At the HSE06 + spin-orbit coupling level, free holes in orthorhombic inverse perovskite Ca3GeO [No. 62] shows a max. power factor/τ (Seebeck magnitude ≥ 100 μV/K, T = 600 K) of 21 ×10¹⁰ W/(m K² s).
According to HSE06, P-4m2 AlGaAs2(100) [zincblende (110)]/I-42d zinc germanium arsenide (110) (remark: not checked against measurements) has a VBO (AlGaAs2 relative to ZnGeAs2) of -0.34 eV and a CBO (AlGaAs2 relative to ZnGeAs2) of 0.38 eV.
According to r2SCAN, L12 Pt3Zn [Pm-3m] (remark: metallic, and in good metals electrons carry most of the heat) has a Wiedemann–Franz estimate of κe at T = 300 K of 50 W m-1 K-1, a bulk-to-shear modulus ratio of 3.28, a vl of 4.26 km/s, a transverse acoustic velocity of 1.99 km/s, an average acoustic velocity of 2.24 km/s, a Debye temperature θD of 271 K and a minimum lattice thermal conductivity of 0.76 W m-1 K-1.
According to r2SCAN, Cu9Ge [No. 2] has a volumetric mass density of 9.08 g/cm3, a formation energy with respect to competing phases of 6 meV atom⁻¹, a cohesion energy of 3.89 eV per atom and a N(EF) of 0.28 per eV per atom.
According to HSE06, CaRuZn2 [No. 123] has a volume of 17.5 Å^3/atom.
According to r2SCAN, PrCuIn [No. 189] has a single-crystal elastic constant C11 of 108 GPa, a single-crystal elastic constant C12 of 41.1 GPa, a single-crystal elastic constant C13 of 65.6 GPa, a single-crystal elastic constant C33 of 94.6 GPa and a single-crystal elastic constant C44 of 45.6 GPa.
According to rev-vdW-DF2, the neutral Pt_Ga defect in BaPt2Ga2 [No. 139] (25-atom supercell, elemental reference states) (remark: doubtful: it includes the strain energy of another functional's geometry) has an E_f of 0.86 eV.
At the r2SCAN level, Ba2CuZn2 [C2/m] shows an ωp of 2.76 eV, an rms electron group velocity at EF of 3.48 ×10⁵ m/s, a product of electrical resistivity ρ and carrier mean free path λ of 25.0 ×10⁻¹⁶ Ω m², a smallest principal plasma frequency of 2.26 eV, a maximum plasma frequency of 3.03 eV and a ρ × λ (best axis) of 22.4 ×10⁻¹⁶ Ω m².